First-principles data

Ag1 Ca1 P1 (P-62m) / r2SCAN + spin-orbit coupling (remark: The undoped crystal's own electrons and holes change the coefficient by 10 μV/K or more up to 10¹⁸ per cm³ at 300 K, up to 10¹⁹ at 600 K and up to 10¹⁹ at 900 K, and the second set's often at heavier doping and lower temperature too. Those values hang on the gap, and on giving electrons and holes the same relaxation time. r2SCAN usually makes a gap too narrow. HSE06 gives these bands a gap of 0.18 eV) / thermopower of the undoped material at 300 K assuming DOS-proportional scattering: -57 μV K⁻¹ / thermopower of the undoped material at 600 K assuming DOS-proportional scattering: -44 μV K⁻¹ / thermopower of the undoped material at 900 K assuming DOS-proportional scattering: -35 μV K⁻¹
LiC2S2 (C2/m) / evGW0@r2SCAN / calculated Eg: 2.3 eV
InAl2As3 (Cc), Si on Al's site, site 4a at 0.0 0.42 1, in the growth that favours it most / r2SCAN+rVV10 with HSE06 band edges (remark: further charges may be stable) / ΔEf(q = +1) with the Fermi energy at the VBM: -0.62 eV / ΔEf(q = -1) with the Fermi energy at the VBM: 3.39 eV
melt-quenched amorphous Se₉₂Sn₈ / r2SCAN+rVV10 (remark: a learned potential made the glass; this method failed its lab check; its conductivities tend to be low) / 600 K thermal conductivity by the Allen-Feldman (AF) method: 0.133 W/mK